Calculated properties

r2SCAN run on BeS (space group R3m) finished: shear modulus = 70.0 GPa, Young's modulus = 169 GPa, Poisson ratio = 0.21, density = 2.36 g/cm³, hydrostatic bulk modulus = 97.5 GPa, universal anisotropy index = 0.27 [observed: BeS (F-43m): bulk modulus = 105 GPa; BeS (ZnS type, F-43m): density = 2.36 g/cm³]
r2SCAN run on Au1 C2 Sc3 (space group P63/mmc) finished: shear modulus = 59.6 GPa, Young's modulus = 152 GPa, Poisson ratio = 0.28, density = 6.31 g/cm³, hydrostatic bulk modulus = 113 GPa, universal anisotropy index = 0.15
r2SCAN+rVV10 run on MgAl2S4 (space group R-3m) finished: shear modulus = 24 GPa, Young's modulus = 60 GPa
r2SCAN+U run on Na4FeO3 (space group Cc) finished: shear modulus = 23.1 GPa, Young's modulus = 60.3 GPa, Poisson ratio = 0.30, density = 2.76 g/cm³, hydrostatic bulk modulus = 50.4 GPa, universal anisotropy index = 0.36 [observed: density = 2.75 g/cm³ (single crystal)]
r2SCAN+rVV10 run on AgIn4GaSe8 (space group P-42m) finished: shear modulus = 15.6 GPa, Young's modulus = 40.5 GPa, Poisson ratio = 0.30, density = 5.44 g/cm³, hydrostatic bulk modulus = 33.5 GPa, universal anisotropy index = 0.88
r2SCAN run on Ag1 Ga3 Sr4 (space group Pmm2) finished: shear modulus = 13.6 GPa, Young's modulus = 35.7 GPa, Poisson ratio = 0.31, density = 4.42 g/cm³, hydrostatic bulk modulus = 30.9 GPa, universal anisotropy index = 1.1
r2SCAN run on Ba2 Ir1 O5 (space group Pnma) finished: shear modulus = 48.4 GPa, Young's modulus = 123 GPa, Poisson ratio = 0.27, density = 7.53 g/cm³, hydrostatic bulk modulus = 88.8 GPa, universal anisotropy index = 0.07
r2SCAN run on Cu2 Fe1 Se4 Si1 (space group I-42m) finished: shear modulus = 29 GPa, Young's modulus = 76 GPa
r2SCAN+rVV10 run on Ag1 Ba1 Lu1 Se3 (space group Cmcm) finished: shear modulus = 29 GPa, Young's modulus = 72 GPa
r2SCAN run on I1 O3 Th1 Y1 (space group P4/nmm) finished: shear modulus = 29 GPa, Young's modulus = 71 GPa
r2SCAN run on Pt2 Si2 Zn1 (space group C2/m) finished: shear modulus = 64.5 GPa, Young's modulus = 171 GPa, Poisson ratio = 0.32, density = 10.6 g/cm³, hydrostatic bulk modulus = 157 GPa, universal anisotropy index = 0.87
r2SCAN run on V6Ga2Al (space group P-1) finished: shear modulus = 75.8 GPa, Young's modulus = 198 GPa, Poisson ratio = 0.31, density = 6.37 g/cm³, hydrostatic bulk modulus = 169 GPa, universal anisotropy index = 0.73
r2SCAN run on Li3Mn4CuP4 (space group Pccm) finished: shear modulus = 45 GPa, Young's modulus = 108 GPa
r2SCAN run on Cu4 Ni2 Zr3 (space group P-62m) finished: shear modulus = 48.9 GPa, Young's modulus = 132 GPa, Poisson ratio = 0.35, density = 7.98 g/cm³, hydrostatic bulk modulus = 150 GPa, universal anisotropy index = 0.33
r2SCAN run on As4 La2 Rh4 Sr1 (space group Pmmm) finished: shear modulus = 47.4 GPa, Young's modulus = 123 GPa, Poisson ratio = 0.30, density = 7.93 g/cm³, hydrostatic bulk modulus = 101 GPa, universal anisotropy index = 0.21
r2SCAN run on Zn2TeO5 (space group C2/c) finished: shear modulus = 45.9 GPa, Young's modulus = 125 GPa, Poisson ratio = 0.36, density = 6.29 g/cm³, hydrostatic bulk modulus = 150 GPa, universal anisotropy index = 1.5
r2SCAN+rVV10 run on As3N (space group R-3m) finished: shear modulus = 30 GPa, Young's modulus = 72 GPa
r2SCAN run on Re2 Ti1 W3 (space group P-3m1) finished: shear modulus = 154 GPa, Young's modulus = 396 GPa
r2SCAN+rVV10 run on Pd1 Se2 Te2 (space group C2/m) finished: shear modulus = 13.1 GPa, Young's modulus = 35.1 GPa, Poisson ratio = 0.34, density = 6.34 g/cm³, hydrostatic bulk modulus = 33.0 GPa, universal anisotropy index = 2.6
r2SCAN+rVV10 run on Ga1 Rb1 Te2 (space group C2/c) finished: shear modulus = 8 GPa, Young's modulus = 20 GPa
r2SCAN run on Y5ZnGa2 (space group I4/mcm) finished: shear modulus = 33.8 GPa, Young's modulus = 85.0 GPa, Poisson ratio = 0.26, density = 5.17 g/cm³, hydrostatic bulk modulus = 58.3 GPa, universal anisotropy index = 0.27
r2SCAN+U run on Zn2Cr5(PO4)6 (space group P-1) finished: shear modulus = 68.3 GPa, Young's modulus = 177 GPa, Poisson ratio = 0.30, density = 3.95 g/cm³, hydrostatic bulk modulus = 144 GPa, universal anisotropy index = 0.66
r2SCAN+U run on Na2UF6 (space group P-3) finished: shear modulus = 33.3 GPa, Young's modulus = 84.8 GPa, Poisson ratio = 0.27, density = 5.75 g/cm³, hydrostatic bulk modulus = 62.5 GPa, universal anisotropy index = 0.13 [observed: Na2UF6 (α, disordered fluorite type, Fm-3m): density = 5.08 g/cm³ (X-ray density, X-ray diffraction)]
r2SCAN run on Ga1 La1 Ni1 (space group P21/c) finished: shear modulus = 24.7 GPa, Young's modulus = 65.8 GPa, Poisson ratio = 0.33, density = 7.13 g/cm³, hydrostatic bulk modulus = 64.7 GPa, universal anisotropy index = 1.6